{"compound": "GaPt6W", "space_group": "P4/mmm", "method": "r²SCAN", "density of states at the Fermi level [per eV per atom]": 0.58}
{"compound": "Zn3HgTeSe3", "space_group": "Pm", "method": "HSE", "average volume per atom [Å³ per atom]": 26}
{"compound": "BaRhTeO6", "space_group": "P312", "method": "LDA+SOC", "total magnetic moment per atom [μB/atom]": 0.1}
{"compound": "ilmenite-type NbLiO3", "system": "point defect F_O", "method": "HSE", "donor level (0/1+) above E_v [eV]": 4.32, "donor level (0/1+) below E_c [eV]": 1.18, "acceptor level (1-/0) above E_v [eV]": 4.39, "acceptor level (1-/0) below E_c [eV]": 1.11}